Calculated properties

Th(SeO3)2 in P21/c
functional: r²SCAN
volume per atom: 15.6 A^3/atom

Co$_2$InIr$_2$Ti$_2$Zn in P$\bar{4}$m2
functional: r²SCAN
unscreened intraband plasma energy: 3.67 eV
smallest principal Drude plasma energy ħω_p: 3.53 eV
lowest volume plasmon energy E$_p$: 14.81 eV
percentage of solar radiation absorbed by an opaque slab: 48 %
visible light transmittance of a 10 nm film: 17 %
energy width ΔE of the hyperbolic window: 0.00 eV

Co$_4$Cu$_3$MgO$_{12}$ in Im$\bar{3}$
functional: r2SCAN+U
Co magnetic moment: 0.04 Bohr magnetons

PrRuSi in P4/nmm
functional: r²SCAN
formation energy: -0.82 eV per atom

O$_6$PtSrW in P312, 300 K
functional: r²SCAN
κ$_{ph}$: 4.8 W m⁻¹ K⁻¹
lattice thermal conductivity κ$_l$ in the absence of isotopic disorder: 4.8 W m⁻¹ K⁻¹
lattice contribution to the thermal conductivity with 100 nm grains: 3.4 W m⁻¹ K⁻¹
thermal diffusivity due to phonons: 2.2 mm²/s
C$_V$: 2.22 MJ/(m³ K)
anharmonic linewidth/frequency (heat-capacity-weighted, %): 1.5

Al$_9$Pd$_2$Sc$_3$ in Immm
functional: r²SCAN
plasma frequency: 2.72 eV
RMS Fermi velocity: 3.29 ×10⁵ m/s
bulk resistivity × electron mean free path: 26.0 ×10⁻¹⁶ Ω m²
lowest free-carrier plasma energy: 2.55 eV
max. plasma freq.: 2.94 eV
ρλ product along the best axis: 18.7 ×10⁻¹⁶ Ω m²

Zr$_{33.33}$O$_{66.67}$ glass, zirconium-site europium
functional: HSE06
remark: this method failed its lab check; a learned potential made the glass
CTL standard deviation across sites, (0/-1), relative to E$_{VBM}$: 0.11 eV
CTL standard deviation across sites, (-1/-2), relative to E$_{VBM}$: 0.41 eV

AlAuTe$_2$ in Ibam, aluminum-site magnesium, in the growth environment that most promotes this defect
functional: r2SCAN+rVV10 with HSE06 band edges
formation energy ΔE$_f$ with the Fermi level at the center of the bandgap: 0.61 eV

Co$_3$IrSc$_6$Sn$_2$ in I4mm
functional: r²SCAN
remark: doubtful: it relaxed to a cell whose proportions differ from the given one's by over 8%
bulk modulus K: 99 GPa

MgNi in Pm$\bar{3}$m
functional: r²SCAN
Ni magnetic moment: 0.26 Bohr magnetons

CoPt(001) (P4/mmm)/SrBi$_2$Ta$_2$O$_9$(100) (Cmc2$_1$)
functional: r2SCAN+rVV10 with HSE06 band edges
remark: this method failed a lab check: a barrier's change between two metals on one substrate
electron Schottky barrier: 0.803 eV
hole Schottky barrier: 2.93 eV

C$_{16}$H$_{20}$FeN$_{14}$S$_2$ in P$\bar{1}$
functional: r2SCAN+rVV10
volume per atom: 9.8 A^3/atom

Cu(111) on Ta-ended TaN(0001) (tungsten carbide structure)
functional: r2SCAN+rVV10
ideal work of separation (W$_{sep}$): 4.52 J/m²
metal–substrate work of adhesion W$_a$ (not exceeding 2σ_metal): 3.71 J/m²
Young–Dupré contact angle: 0 degrees
interfacial distance: 2.24 Å

BaInZn in P6$_3$/mmc
functional: PET-OMAD-S (machine-learned potential)
elastic Debye temperature θ$_D$: 182.0 K

WNb2Mo3 in Amm2
functional: PET-MAD-S 1.6 (machine-learned potential)
lowest zone-center optical phonon frequency (negative if imaginary): 113.2 cm⁻¹

Hf$_2$NiRuSb$_2$ in I$\bar{4}$2d
functional: r²SCAN
energy above the convex hull: 0.0 meV per atom
cohesive energy (E$_{coh}$): 5.56 eV per atom
D$_{calc}$: 10.7 g cm⁻³
formation energy E$_f$ calculated with spin–orbit coupling (SOC): -0.762 eV per atom

Ba3B6O11F2 in P21
functional: r²SCAN
main Raman peak position: 297 cm⁻¹
percent of the area under the Raman spectrum due to the strongest band: 7
Raman efficiency dS/dΩ of the most intense line: 4.0 ×10⁻⁹ per cm per sr
total Raman scattering efficiency S: 59 ×10⁻⁹ per cm per sr
isotropic average of the electronic dielectric tensor: 2.75

ordered Ga$_{0.5}$Al$_{0.5}$As$_{0.25}$Sb$_{0.75}$ in C2
functional: MACE-MPA-0 (machine-learned potential)
remark: without LO-TO splitting
top zone-centre optical mode: 302 cm⁻¹

C₁₀H₁₀LiNO₃ in C2
functional: r2SCAN+rVV10
electron band mass: 4.20 m0

Sc5Si3 on Si(110), with segregated W
functional: r²SCAN
specific interfacial energy: 0.47 J/m²

AgMg2GaS4 in Pmn21
functional: r²SCAN
calculated electronic band gap: 2.82 eV

CuGaNbZn in Pmmm
functional: r²SCAN
modulus of the copper nuclear quadrupole coupling e²Qq/h: 22.9 MHz
maximum copper nuclear quadrupole resonance (NQR) frequency: 11.5 MHz
electric field gradient V$_{zz}$ at Zn: 5.71 ×10²¹ V/m²
electric field gradient asymmetry η at the zinc nucleus: 0.43
modulus of the zinc nuclear quadrupole coupling e²Qq/h: 16.8 MHz
maximum zinc nuclear quadrupole resonance (NQR) frequency: 4.88 MHz

AgAu$_2$Ni$_3$Sn$_2$ in Amm2
functional: r²SCAN
lattice parameter a: 4.313 Å
lattice parameter b: 5.994 Å
length of lattice vector c: 9.884 Å
D$_{calc}$: 11.90 g cm⁻³
mean nearest-neighbour (NN) spacing: 2.700 Å

amorphous Al73Y17Sc10 oxynitride with 36% N
functional: r2SCAN with HSE06's shift
remark: a learned potential made the glass
calculated Tauc optical gap: 4.310 eV
refractive index at a wavelength of 633 nm: 1.971